{"formula": "Nd14Bi6O15", "sg": "Immm", "xc": "r²SCAN+rVV10", "cell volume V (70 atoms) [Å³]": 1506}
{"formula": "C4H3CuI2N2", "sg": "P212121", "xc": "r²SCAN+rVV10", "cell volume V (48 atoms) [Å³]": 766.6, "volume per atom [Å³]": 15.97}
{"formula": "ordered GeS0.5Se0.5", "sg": "Pmc2_1", "xc": "DFT (LDA)", "remark": "doubtful: it relaxed to a cell whose proportions differ from the given one's by over 8%", "cell volume V (8 atoms) [Å³]": 161.3}
{"formula": "Cu2P2SeS", "sg": "P21", "xc": "DFT-r2SCAN", "cell volume V [Å³]": 217.9, "number of atoms in the cell": 12}
{"formula": "LiPd2", "sg": "Fd-3m", "xc": "DFT-PBEsol", "cell volume V (24 atoms) [Å³]": 387.7}
{"formula": "Sn2Ni2La", "sg": "P4/nmm", "xc": "DFT-PBE", "cell volume V [Å³]": 207.3, "number of atoms in the cell": 10}
{"formula": "LiLaTi2O6", "sg": "I-42m", "xc": "PET-OMAD-S (machine-learned potential)", "cell volume V [Å³]": 223.9, "number of formula units Z": 2}
{"formula": "Cu2SiS3", "sg": "Cmc21", "xc": "r²SCAN+rVV10", "cell volume V [Å³]": 414.0, "number of formula units Z": 4}
{"formula": "Mo2NbVSe8", "sg": "Pmm2", "xc": "r²SCAN+D3(BJ)", "cell volume V (Z = 1) [Å³]": 249.1, "volume per atom [Å³]": 20.76}
{"formula": "Ru3Sr2O10", "sg": "C2/m", "xc": "DFT-PBE", "cell volume V [Å³]": 412.5, "number of atoms in the cell": 30}
{"formula": "Cs4ICl3", "sg": "P4/mmm", "xc": "r²SCAN+rVV10", "cell volume V [Å³]": 298.8, "number of formula units Z": 1, "volume per atom [Å³]": 37.35}
{"formula": "NaCl-type MgSe", "xc": "revPBE+D3(BJ)", "cell volume V [Å³]": 160.7, "number of atoms in the cell": 8}